DFT (r2SCAN) predicts that Ag₄Zn₂Al₅ [#12] has a C11 of 188 GPa, a C12 of 64.8 GPa, a C13 of 72.4 GPa, a C22 of 104 GPa, a C23 of 72.7 GPa and a C33 of 167 GPa.
r²SCAN+rVV10 predicts that Ta4SeS [P4mm] has a C11 of 277 GPa, a C12 of 139 GPa, a C13 of 33.2 GPa, a C33 of 78.1 GPa, a C44 of 39.9 GPa and a C66 of 116 GPa.
DFT (r2SCAN) gives Hf₃Mo₂Au [#123] a C11 of 238 GPa, a C12 of 139 GPa, a C13 of 120 GPa, a C33 of 228 GPa, a C44 of 44.5 GPa and a C66 of 53.6 GPa.
r²SCAN+U and HSE06 gives TiV₂O₆ [#8] a C44 of 80.3 GPa, a C55 of 95.7 GPa, a C66 of 52.5 GPa, a C15 of -31.7 GPa, a C25 of -36.9 GPa and a C35 of -53.4 GPa.
DFT (r2SCAN) gives Ga₃AlN₄ [#8] a C11 of 367 GPa, a C12 of 106 GPa, a C13 of 127 GPa, a C22 of 374 GPa, a C23 of 125 GPa and a C33 of 350 GPa.
DFT (r2SCAN) predicts that Sr₆Ga₂N [#14] has a C46 of -0.2 GPa.
DFT (r2SCAN) predicts that SrSnS₃ [#62] has a C11 of 67.2 GPa, a C12 of 37.7 GPa, a C13 of 47.3 GPa, a C22 of 117 GPa, a C23 of 33.0 GPa and a C33 of 93.8 GPa.
r²SCAN+U predicts that Ti₁₁O₁₈ [#1] has a C45 of 1.2 GPa, a C46 of -1.2 GPa and a C56 of -2.2 GPa.
DFT (r2SCAN) predicts that BaZn2 [C2/c] has a C11 of 49.1 GPa, a C12 of 24.4 GPa, a C13 of 29.4 GPa, a C22 of 41.8 GPa, a C23 of 23.5 GPa and a C33 of 41.0 GPa.
DFT (r2SCAN) gives Sr₂Rh₂Sn [#15] a C11 of 113 GPa, a C12 of 43.8 GPa, a C13 of 59.9 GPa, a C22 of 85.8 GPa, a C23 of 47.0 GPa and a C33 of 114 GPa.
DFT (r2SCAN) predicts that La₄Pt₃Cu [#6] has a C46 of -1.0 GPa.
r²SCAN+rVV10 predicts that BaAg₂GeSe₃S [#1] has a C44 of 16.6 GPa, a C55 of 16.0 GPa, a C66 of 19.2 GPa, a C14 of -5.1 GPa, a C15 of 7.8 GPa and a C16 of -8.3 GPa.
DFT (r2SCAN) predicts that CaAu₈In₂ [#12] has a C46 of -3.1 GPa.
DFT (r2SCAN) predicts that alpha-BaCu₂S₂ has a C11 of 98.9 GPa, a C12 of 54.3 GPa, a C13 of 55.7 GPa, a C22 of 128 GPa, a C23 of 41.5 GPa and a C33 of 132 GPa.
DFT (r2SCAN) gives Hf₄PtZn₃ [#25] a C11 of 164 GPa, a C12 of 118 GPa, a C13 of 100 GPa, a C22 of 210 GPa, a C23 of 93.7 GPa and a C33 of 235 GPa.
DFT (r2SCAN) predicts that Sr₂CuSi₃ [#69] has a C44 of 41.2 GPa, a C55 of 70.2 GPa and a C66 of 41.1 GPa.
r²SCAN+rVV10 predicts that C₇H₁₃ClOPdS [#2] has a C24 of 2.1 GPa, a C25 of 1.9 GPa, a C26 of -1.0 GPa, a C34 of 0.0 GPa, a C35 of 1.3 GPa and a C36 of 0.8 GPa.
r²SCAN+rVV10 gives RbCdI3·H2O [Cc] a C46 of -0.1 GPa.
DFT (r2SCAN) gives Na2Zn2Si2O7 [Ama2] a C44 of 37.1 GPa, a C55 of 38.3 GPa and a C66 of 32.3 GPa.
DFT (r2SCAN) gives CaLaPt4In2 [P-6m2] a C11 of 168 GPa, a C12 of 106 GPa, a C13 of 67.5 GPa, a C33 of 127 GPa and a C44 of 37.1 GPa.
r²SCAN+U gives Zr₁₅VO₃₂ [#1] a C24 of 32.4 GPa, a C25 of 3.4 GPa, a C26 of 4.5 GPa, a C34 of -13.9 GPa, a C35 of 6.5 GPa and a C36 of 3.1 GPa.
r²SCAN+rVV10 predicts that SbF₃ [#62] has a C44 of 13.0 GPa, a C55 of 15.5 GPa and a C66 of 12.8 GPa.
r²SCAN+rVV10 gives Tl₂CeAg₂S₄ [#12] a C44 of 15.2 GPa, a C55 of 16.1 GPa, a C66 of 23.6 GPa, a C15 of 1.0 GPa, a C25 of 2.7 GPa and a C35 of 2.5 GPa.
DFT (r2SCAN) gives Fe3Ge [Pm-3m] a C11 of 224 GPa, a C12 of 143 GPa and a C44 of 112 GPa.